DFT results

Mo3Ti3Ge2Si (P-62m, hexagonal) (uniaxial strain ∥ [0001]: +1%) was studied in HSE (remark: without LO-TO splitting), where its highest phonon wavenumber at q = 0 (without LO–TO splitting) equals 448 cm^-1.
Sn2Au4Y (R-3m, rhombohedral) was studied in r²SCAN, where its Y 4d electron count per atom (filled states) equals 2.1, its band center ε_4d − EF of occupied Y states equals -2.86 eV, its Au 5d electron count per atom (filled states) equals 9.7, its band center ε_5d − EF of occupied Au states equals -4.76 eV, its Sn 5s electron count per atom (filled states) equals 1.5 and its band center ε_5s − EF of occupied Sn states equals -7.88 eV.